Calculated properties

Q: What does r2SCAN+rVV10 give for VNiCl₆ in No. 148?
A: The volume of the unit cell (hexagonal axes, Z = 3) is 479.0 Å³.